HISS+SOC run on LiAgHgSiSe3Te [P1, no. 1] finished: unit-cell volume (8 atoms) = 207.5 Å³
vdW-DF3-opt2 run on BeAg2GeO4 [I-4, no. 82] finished: unit-cell volume = 190.2 Å³, number of atoms in the cell = 16, volume per atom = 11.89 Å³
r2SCAN run on TlGa15Mo8O48 [Fmm2] finished: unit-cell volume = 3021 Å³, number of atoms in the cell = 288
SevenNet-l3i5 (machine-learned potential) run on AlIn2GaO6 [R3, no. 146] finished: unit-cell volume (hexagonal axes) = 337.6 Å³, number of formula units Z = 3